First-principles data

Formula; Symmetry; Theory; Atomic volume [Å³/atom]
Sr2SeH2; I4/mmm, #139; hybrid DFT (HSE06); 20.3